Calculated properties

According to r2SCAN with the gap of HSE06, with independent particles, KCdGeAs2 [P-1] has a maximum principal index of refraction at λ = 1310 nm of 3.29.